DFT-PBEsol predicts that chalcopyrite-type BeSiP2 has a lowest ω_opt(Γ) (< 0 if imaginary) of 177.9 1/cm, an average linear thermal expansion coefficient at room temperature of 3.550 ppm/°C, a mean Gruneisen parameter ⟨γ⟩ (300 K) of 0.554, a Cp (300 K) of 75.00 J/(mol K) and an entropy at 298.15 K of 67.48 J/(mol K).